AlBr₂I in Cmcm by DFT (PBEsol) → crystallographic density D_x 4.204 g/cc, mean nearest-neighbour (NN) spacing 2.619 Å, lattice parameter a 3.477 Å, cell length b 13.19 Å, lattice parameter c 10.80 Å, mean bond length between the Al site and its 9 nearest neighbours 3.002 Å
CuGaI₄ in I4̄, p-type transport by r2SCAN with spin–orbit coupling → peak τ-scaled power factor σS²/τ at room temperature 8.6 ×10¹⁰ W/(m K² s), peak τ-scaled power factor σS²/τ at 600 K 20 ×10¹⁰ W/(m K² s), peak τ-scaled power factor σS²/τ at 900 K 26 ×10¹⁰ W/(m K² s)
AcGaNpO₆ in P312 by DFT (r2SCAN) → atomic volume 15.0 Å³ per atom
P-42m AgIn5Se8(001) on Pbam PbZrO3(001) by r2SCAN+rVV10 → work per unit area to separate the interface into two free surfaces 0.59 J/m2, minimum atom–atom distance between film and substrate 2.23 Å, interface dipole barrier -0.28 eV
FrYbCl₃ in Pm3̄m by r2SCAN+rVV10 → formation energy per atom -2.60 eV atom⁻¹
alpha-quartz germanium(IV) oxide, nearest-neighbor N(O)–Y(Ge) pair by hybrid DFT (HSE06) (remark: N_O–Y_Ge can rearrange into a lower defect; the host may rearrange around N_O–Y_Ge(+1)) → donor level (1+/0) above E_v 3.02 eV, donor ionization energy (1+/0) 2.45 eV
MgScCu₄ in F4̄3m by DFT (PBEsol) (remark: without LO-TO splitting) → top zone-centre optical mode 310 cm-1
Sr3CaCoO6 in R-3c by r2SCAN+U → d_NN(Co–O) 1.94 Å, d_NN(Ca–O) 2.30 Å, d_NN(Sr–O) 2.56 Å
FeV₂O₆ in C2/m by r2SCAN+U → shear elastic modulus 38.5 GPa, E-modulus 93.7 GPa, negative ratio of transverse to axial strain 0.22, crystallographic density D_x 4.13 g/cc, B 23.8 GPa, elastic anisotropy index Aᵁ 6.4
TaCo6Al5 in Cmmm by DFT (r2SCAN) → atomic volume 12.0 Å³ per atom
Na₃Li₂PuO₆ in C2/m by DFT (r2SCAN) → energy above the convex hull 8 meV per atom, energy of cohesion 4.46 eV atom⁻¹, crystallographic density D_x 5.20 g/cc, energy of formation including the spin-orbit interaction -2.290 eV atom⁻¹
MgY₃N in Pm3̄m, -1.5% biaxial strain in the (001) plane by DFT (r2SCAN) → wavenumber of the lowest-lying optical phonon at the Brillouin zone centre (negative if imaginary) 117.4 cm-1
Ba₃Mg₂In₇ in R3̄m by DFT (r2SCAN) → interband imaginary permittivity ε″ at 3 eV 9.5, interband imaginary permittivity ε″ at 5 eV 3.6
Ca2BiSbO6 in R-3 by DFT (r2SCAN) → B/G 2.10, longitudinal elastic wave velocity (v_l) 5.98 km s⁻¹, transverse wave speed c_T 3.23 km s⁻¹, average sound speed v_avg 3.60 km s⁻¹, Debye temp. 444 K, amorphous limit of the lattice thermal conductivity 1.2 W m⁻¹ K⁻¹
LaPt in Cmcm by r2SCAN+D3 → formation energy per atom -1.25 eV atom⁻¹; vs observed: formation enthalpy = -199 kJ/mol (298 K, high temperature calorimetry)
Cu2FeIrO4 in P-3m1 by r2SCAN+U shifted to the HSE06 gap → calculated absorption onset relative to the band gap 0.02 eV, E_onset (direct absorption, α = 10/μm) 2.00 eV, direct contribution to the absorption coefficient at 589 nm 7.3 per μm, ideal solar cell efficiency for a 0.5 μm thick absorber with direct absorption only 29.2 %
LaRh5Sn2 in Immm by DFT (r2SCAN) → calculated band gap with SOC 0.00 eV
LaIn2Ga2 in I4/mmm by DFT (r2SCAN) → per-atom electron population of the occupied In(5p) states 1.9, In 5p-band center vs. E_F (occupied states) -3.99 eV, per-atom electron population of the occupied Ga(4s) states 1.1, Ga 4s-band center vs. E_F (occupied states) -6.72 eV, per-atom electron population of the occupied Ga(4p) states 2.2, Ga 4p-band center vs. E_F (occupied states) -3.41 eV
TiNb₃O₆(101̄1)/SrTiO₃(110) by r2SCAN+rVV10 with HSE06 band edges → VBO (TiNb₃O₆ relative to SrTiO₃) 2.58 eV, CBO (TiNb₃O₆ relative to SrTiO₃) 0.595 eV
La4Rh2I in R-3m by r2SCAN+rVV10 → atomic volume 32.2 Å³ per atom
NiAs-type RhBi by DFT (r2SCAN) → 400–700 nm absorption cross section per volume of a sphere in water in the small-particle limit 18 μm²/μm³, 700–1350 nm absorption cross section per volume of a sphere in water in the small-particle limit 4.9 μm²/μm³
Ta₂VO₆ in P4₂/mnm, start: r²SCAN+U by G0W0@r2SCAN+U → G0W0(r2SCAN+U) quasiparticle gap 1.03 eV, smallest direct QP gap between same-spin bands from one-shot GW on r2SCAN+U 1.03 eV, conduction-band-edge exchange splitting Δ_ex (G₀W₀/r²SCAN+U) 0.00 eV, exchange splitting of the valence band maximum from G₀W₀ on top of r²SCAN+U 0.00 eV
Ag2HgGeS2Te2 in C2, -1.5% uniaxial strain along [010] by DFT (LDA) → strain energy 0.445 meV per atom, uniaxial stress (tension positive) -0.361 GPa
BaSnOTe in Pnma by r2SCAN+rVV10 → average net Bader charge per Ba atom 1.49 e, average net Bader charge per Sn atom 0.88 e, average net Bader charge per O atom -1.36 e, average net Bader charge per Te atom -1.01 e